First-principles data

formula	space group	case	theory	remark	result
hafnium molybdenum sulfide Hf4MoS	C2/m	-	r²SCAN	-	11 component of the elastic stiffness tensor in Voigt notation 212 GPa; 12 component of the elastic stiffness tensor in Voigt notation 99.5 GPa; 13 component of the elastic stiffness tensor in Voigt notation 90.4 GPa; 22 component of the elastic stiffness tensor in Voigt notation 238 GPa; 23 component of the elastic stiffness tensor in Voigt notation 80.2 GPa; 33 component of the elastic stiffness tensor in Voigt notation 201 GPa
Na3Tb2SbTe6	C2/m	-	HSE06	4f levels left out	calculated smallest direct gap 2.39 eV; bandgap calculated with spin–orbit coupling (SOC) 2.16 eV; calculated smallest direct gap including spin–orbit coupling (SOC) 2.22 eV
copper titanium fluoride Cu2TiF6	P-31m	-	r²SCAN	doubtful	lowest optical phonon frequency at Γ (imaginary shown as negative) 55.31 cm^-1
stannite CuZn2InS4	I-42m	-	PBEsol	-	lowest optical phonon frequency at Γ (imaginary shown as negative) 81.21 cm^-1; lattice thermal conductivity (κxx + κyy + κzz)/3 at room temperature 15.90 W m⁻¹ K⁻¹; κ_lat ⊥ c at room temperature 15.89 W m⁻¹ K⁻¹; lattice thermal conductivity κL along c at room temperature 15.93 W m⁻¹ K⁻¹; mean κ_lat of the monoisotopic crystal at room temperature 16.28 W m⁻¹ K⁻¹
ordered inverse spinel MgGa2O4	P4_122	600 K	r²SCAN	-	cubic anharmonic force as a percentage of the harmonic force at classical thermal displacements 21; 4ph percentage of the scattering rate of heat-carrying modes 5; 100 × κC/(κP + κC) 7
rubidium thallium silver chloride Rb4Tl3AgCl8	R-3m	-	r²SCAN+rVV10	-	mean atomic volume 31.9 Å^3/atom
Li2PbGeSe4	I-42m	-	MS0	-	hole effective mass (harmonic mean over directions) 0.460 m₀
Ag2TeCl6	R-3	-0.5% equibiaxial strain in (11-20)	HSE06+D3(BJ)	-	calculated energy band gap 3.46 eV
yttrium magnesium zirconium oxide Y2MgZrO6	P2_1/c	-	r²SCAN + spin-orbit coupling	-	spin splitting of the valence band 0.00 meV; valence-band linear Rashba/Dresselhaus spin-splitting coefficient 0.00 eV Å; spin-orbit-induced spin splitting in the conduction band 0.00 meV; spin-splitting parameter α of the conduction band 0.00 eV Å
intermetallic WCo3	P-6m2	-	r²SCAN	-	magnetic moment per atom 0.00 μB/atom
intermetallic Rh2TaGa	I4/mmm	-	r²SCAN	-	average interband ε₂ between 800 and 2500 nm 27
hollandite KRu4O8	-	-	r²SCAN	-	mass density 6.17 g/cc
barium titanium arsenide Ba3TiAs4	Pnma	-	r²SCAN+rVV10 shifted to the HSE06 gap	-	refractive index n (λ → ∞) 3.26; electronic contribution to the dielectric constant 10.7; refractive index at 589 nm 3.80; zero-frequency electronic birefringence Δn(0) 0.180; birefringence at 589 nm 0.204; lowest photon energy with direct absorption coefficient α_dir ≥ 1 μm⁻¹ 1.16 eV
Ni4Cu3Zn	I4/mmm	(100) surface, 7.9 Å film	r²SCAN	-	E_surf 1.96 J/m2
zinc-blende GaAs	-	Se-for-As substitution complexed with a Mg-for-Ga substitution (Se_As–Mg_Ga)	HSE06	-	total magnetization for charge state q = 0 0 Bohr magnetons
ordered Hf0.5Zr0.5O2	Pc	Ga-for-Hf substitution complexed with a F-for-O substitution (Ga_Hf–F_O), alloy in an ordered configuration	PBE0	-	(+1/0) defect level above the top of the valence band 1.03 eV